Calculated properties

formula, symmetry, functional, remark, result
alpha-F3Ga, -, GGA-PBE, -, "cell volume V (hexagonal axes, Z = 6) 300.5 Å³; volume per atom 12.52 Å³"
Ca3Li6MgN8P2, P1, r²SCAN, -, cell volume V 222.2 Å³; number of formula units Z 1; volume per atom 11.11 Å³
PbS3Ti, P4mm, GGA-PBEsol, -, cell volume V (Z = 1) 114.7 Å³; volume per atom 22.93 Å³
Mo2SnN, R3m, PET-OMat-S (machine-learned potential), -, cell volume V (hexagonal axes) 179.0 Å³; number of atoms in the cell 12; volume per atom 14.92 Å³
Cd4Hg2SeTe5, Cm, PET-OMat-S (machine-learned potential), -, cell volume V (24 atoms) 850.3 Å³
AuCdY4Zn2, Pmm2, GGA-PBEsol, -, cell volume V (8 atoms) 181.7 Å³; volume per atom 22.71 Å³
H3MgNi, Pm-3m, SCAN, -, cell volume V 35.85 Å³; number of formula units Z 1
chalcopyrite CuInS2, I-42d, N12, -, cell volume V 332.6 Å³; number of formula units Z 4; volume per atom 20.79 Å³
Bi6PbTe10, R-3m, GFN1-xTB (tight binding), -, cell volume V (hexagonal axes) 1551 Å³; number of formula units Z 3
MgO3Ti, P4mm, LDA, -, cell volume V 58.61 Å³; number of formula units Z 1
AlBP2, P-4m2, r2SCAN+D3(BJ)-ATM, -, cell volume V 125.3 Å³; number of formula units Z 2
Ge2InGaTe5, P3m1, rev-vdW-DF2, -, cell volume V (9 atoms) 254.7 Å³
ReWTe4, P-3m1, r2SCAN+rVV10, doubtful, cell volume V 311.9 Å³; number of atoms in the cell 12
Cu4O21Sr7Tc6, C2/m, r2SCAN+U, -, cell volume V 969.0 Å³; number of atoms in the cell 76
Sc6ZrAs3, P63mc, r²SCAN, -, cell volume V (20 atoms) 420.8 Å³
GaMnPd2, Fm-3m, r2SCAN-L, -, cell volume V 236.5 Å³; number of atoms in the cell 16; volume per atom 14.78 Å³